Computed values

vdW-DF-cx predicts that Cd2SSe (R-3m) has a unit cell volume (hexagonal axes) of 255.4 Å³, a number of formula units Z of 3 and a volume per atom of 21.28 Å³.
r2SCAN+U gives Ag2V2F15 (C2/m) a conventional cell volume (Z = 2) of 614.8 Å³ and a volume per atom of 16.18 Å³.